Heusler TaCo2Al by PBEsol+DMFT => Sommerfeld coefficient 19.916 mJ/(mol K²)
WFe2Ni [P4/mmm], at 2.5 GPa by PBEsol+DMFT => Sommerfeld coefficient 21.216 mJ/(mol K²)
L12 TiCo3 [Pm-3m], -1.2% biaxial strain in the (110) plane by PBEsol+DMFT => Sommerfeld coefficient 23.428 mJ/(mol K²)
iron hemiboride (Fe2B) [I4/mcm], +2.4% biaxial strain in the (001) plane by PBEsol+DMFT => Sommerfeld coefficient 45.15 mJ/(mol K²); vs experimental value: unstrained Fe2B (I4/mcm): Sommerfeld coefficient 10.641 mJ/(mol K²)
AlV3C2N2 [P-6m2] by PBEsol+DMFT => Sommerfeld coefficient 18.432 mJ/(mol K²)
Rh2In3 [P-3m1], -2.4% uniaxial strain along [0001] by PBEsol+DMFT => Sommerfeld coefficient 7.965 mJ/(mol K²)
BaVNiP2 [I-4m2] by PBEsol+DMFT => Sommerfeld coefficient 30.815 mJ/(mol K²)
TiNbAl2 [P4/mmm] by PBEsol+DMFT => Sommerfeld coefficient 6.844 mJ/(mol K²)